Calculated properties

According to r2SCAN+rVV10, PbSbF₇ (space group P1̄) has an rms vibrational amplitude of Pb in the a direction at 298 K of 0.136 Å, an rms displacement of Pb along the b axis at 298 K of 0.124 Å, a root-mean-square displacement of lead along the c axis at 298 K of 0.126 Å, an rms vibrational amplitude of Sb in the a direction at 298 K of 0.092 Å, an rms displacement of Sb along the b axis at 298 K of 0.095 Å and a root-mean-square displacement of antimony along the c axis at 298 K of 0.102 Å.

According to DFT-r2SCAN, EuB₄O₇ (space group Pmn2₁) has an rms vibrational amplitude of O in the a direction at 298 K of 0.061 Å, an rms displacement of O along the b axis at 298 K of 0.064 Å and a root-mean-square displacement of oxygen along the c axis at 298 K of 0.062 Å.

At the r2SCAN+U level, Rb₂LiVCl₆ (space group C2/m) shows an rms vibrational amplitude of Rb in the a direction at 298 K of 0.171 Å, an rms displacement of Rb along the b axis at 298 K of 0.171 Å, a root-mean-square displacement of rubidium along the c axis at 298 K of 0.192 Å, an rms vibrational amplitude of Li in the a direction at 298 K of 0.185 Å, an rms displacement of Li along the b axis at 298 K of 0.183 Å and a root-mean-square displacement of lithium along the c axis at 298 K of 0.157 Å.

According to r2SCAN+rVV10, Sn₂P₂Se₆ (space group P2₁/c) has an rms vibrational amplitude of Sn in the a direction at 298 K of 0.146 Å, an rms displacement of Sn along the b axis at 298 K of 0.171 Å, a root-mean-square displacement of tin along the c axis at 298 K of 0.177 Å, an rms vibrational amplitude of P in the a direction at 298 K of 0.102 Å, an rms displacement of P along the b axis at 298 K of 0.107 Å and a root-mean-square displacement of phosphorus along the c axis at 298 K of 0.109 Å.

According to DFT-r2SCAN, Ba₄GaTaO₈ (space group Cmmm) has an rms vibrational amplitude of Ba in the a direction at 298 K of 0.083 Å, an rms displacement of Ba along the b axis at 298 K of 0.073 Å, a root-mean-square displacement of barium along the c axis at 298 K of 0.083 Å, an rms vibrational amplitude of Ga in the a direction at 298 K of 0.075 Å, an rms displacement of Ga along the b axis at 298 K of 0.066 Å and a root-mean-square displacement of gallium along the c axis at 298 K of 0.074 Å.

According to r2SCAN+U, Mn₃TiO₈ (space group P6₃mc) has a root-mean-square displacement of manganese along the c axis at 298 K of 0.064 Å, a r.m.s. amplitude of thermal vibration of Mn transverse to the c-axis at T = 298 K of 0.053 Å, a root-mean-square displacement of titanium along the c axis at 298 K of 0.059 Å, a r.m.s. amplitude of thermal vibration of Ti transverse to the c-axis at T = 298 K of 0.066 Å, a root-mean-square displacement of oxygen along the c axis at 298 K of 0.072 Å and a r.m.s. amplitude of thermal vibration of O transverse to the c-axis at T = 298 K of 0.066 Å.

At the r2SCAN+U level, CaLaNiFeO₆ (space group Pc) shows an rms vibrational amplitude of Ca in the a direction at 298 K of 0.082 Å, an rms displacement of Ca along the b axis at 298 K of 0.087 Å, a root-mean-square displacement of calcium along the c axis at 298 K of 0.084 Å, an rms vibrational amplitude of La in the a direction at 298 K of 0.071 Å, an rms displacement of La along the b axis at 298 K of 0.072 Å and a root-mean-square displacement of lanthanum along the c axis at 298 K of 0.071 Å.

At the r2SCAN+rVV10 level, BaAg₂Se₂ (space group Pnma) shows an rms vibrational amplitude of Ag in the a direction at 298 K of 0.147 Å, an rms displacement of Ag along the b axis at 298 K of 0.155 Å, a root-mean-square displacement of silver along the c axis at 298 K of 0.158 Å, an rms vibrational amplitude of Ba in the a direction at 298 K of 0.134 Å, an rms displacement of Ba along the b axis at 298 K of 0.119 Å and a root-mean-square displacement of barium along the c axis at 298 K of 0.108 Å.

According to r2SCAN+U, BaVO₃ (space group P1) has an rms vibrational amplitude of O in the a direction at 298 K of 0.081 Å, an rms displacement of O along the b axis at 298 K of 0.080 Å and a root-mean-square displacement of oxygen along the c axis at 298 K of 0.083 Å.

According to DFT-r2SCAN, Sr₅Cr₂N₆ (space group C2/c) has an rms vibrational amplitude of N in the a direction at 298 K of 0.104 Å, an rms displacement of N along the b axis at 298 K of 0.097 Å and a root-mean-square displacement of nitrogen along the c axis at 298 K of 0.088 Å.

At the r2SCAN+U level, Mn₂(HPO₃)F₂ (space group Pnma) shows an rms vibrational amplitude of P in the a direction at 298 K of 0.088 Å, an rms displacement of P along the b axis at 298 K of 0.072 Å, a root-mean-square displacement of phosphorus along the c axis at 298 K of 0.089 Å, an rms vibrational amplitude of O in the a direction at 298 K of 0.110 Å, an rms displacement of O along the b axis at 298 K of 0.085 Å and a root-mean-square displacement of oxygen along the c axis at 298 K of 0.115 Å.

According to DFT-r2SCAN, Na₄Li₅(BO₃)₃ (space group C2/c) has an rms vibrational amplitude of Na in the a direction at 298 K of 0.134 Å, an rms displacement of Na along the b axis at 298 K of 0.122 Å, a root-mean-square displacement of sodium along the c axis at 298 K of 0.123 Å, an rms vibrational amplitude of Li in the a direction at 298 K of 0.107 Å, an rms displacement of Li along the b axis at 298 K of 0.109 Å and a root-mean-square displacement of lithium along the c axis at 298 K of 0.114 Å.

According to DFT-r2SCAN, DyNiP (space group P63/mmc) has a root-mean-square displacement of dysprosium along the c axis at 298 K of 0.072 Å, a r.m.s. amplitude of thermal vibration of Dy transverse to the c-axis at T = 298 K of 0.073 Å, a root-mean-square displacement of nickel along the c axis at 298 K of 0.090 Å, a r.m.s. amplitude of thermal vibration of Ni transverse to the c-axis at T = 298 K of 0.068 Å, a root-mean-square displacement of phosphorus along the c axis at 298 K of 0.081 Å and a r.m.s. amplitude of thermal vibration of P transverse to the c-axis at T = 298 K of 0.066 Å.

According to DFT-r2SCAN, YOF (space group Pbca) has an rms vibrational amplitude of F in the a direction at 298 K of 0.097 Å, an rms displacement of F along the b axis at 298 K of 0.085 Å and a root-mean-square displacement of fluorine along the c axis at 298 K of 0.085 Å.

At the DFT-r2SCAN level, Ba₃MgSi₂O₈ (space group P3̄) shows a root-mean-square displacement of barium along the c axis at 298 K of 0.084 Å, a r.m.s. amplitude of thermal vibration of Ba transverse to the c-axis at T = 298 K of 0.095 Å, a root-mean-square displacement of magnesium along the c axis at 298 K of 0.084 Å, a r.m.s. amplitude of thermal vibration of Mg transverse to the c-axis at T = 298 K of 0.077 Å, a root-mean-square displacement of silicon along the c axis at 298 K of 0.067 Å and a r.m.s. amplitude of thermal vibration of Si transverse to the c-axis at T = 298 K of 0.069 Å.

According to DFT-r2SCAN, MnCoGe (space group P3m1) has a root-mean-square displacement of manganese along the c axis at 298 K of 0.072 Å, a r.m.s. amplitude of thermal vibration of Mn transverse to the c-axis at T = 298 K of 0.082 Å, a root-mean-square displacement of cobalt along the c axis at 298 K of 0.111 Å, a r.m.s. amplitude of thermal vibration of Co transverse to the c-axis at T = 298 K of 0.074 Å, a root-mean-square displacement of germanium along the c axis at 298 K of 0.108 Å and a r.m.s. amplitude of thermal vibration of Ge transverse to the c-axis at T = 298 K of 0.069 Å.